Calculated properties

At the DFT-PBE level, As3 P1 S12 Zr2 in Pm shows a unit cell volume (Z = 1) of 507.1 Å³.
According to SevenNet-0 (machine-learned potential), Si2 V1 W2 in P4/mbm has a unit cell volume of 142.8 Å³ and a number of formula units Z of 2.
According to DFT (r2SCAN), Al1 Sc2 Si2 in Pbam has a unit cell volume (Z = 4) of 353.0 Å³ and a volume per atom of 17.65 Å³.
According to DFT-PBEsol, half-Heusler ScNiSb in F-43m has a unit cell volume of 218.9 Å³, a number of atoms in the cell of 12 and a volume per atom of 18.24 Å³.